Compound	Functional	Interface energy [J/m²]
InGaP2(001) covered by Sb	r²SCAN	0.56
GaSb(100) covered by IrGa	r²SCAN	0.54
GaP(100) covered by Zn	r²SCAN	0.54
4H-SiC(000-1) covered by HfNi2Ga	r²SCAN	1.49
Bi on N-terminated diamond(110)	r²SCAN	6.30
AuGa on AlGaN2(000-1)	r²SCAN	1.64
c-BN(001) covered by V3Sn	r²SCAN	3.54
LaZn5 on 6H-SiC(000-1)	r²SCAN	1.69
TaCr2 on 4H-SiC(0001)	r²SCAN	2.13
ZnTe(110) covered by ScSb	r²SCAN	-0.25
TiPdGe on Si(001)	r²SCAN	0.47
BeTe(110) covered by ScPt3	r²SCAN	0.71
SiGe(110) covered by Ta2C	r²SCAN	1.24
AlGaN2(0001) covered by RhPb	r²SCAN	1.46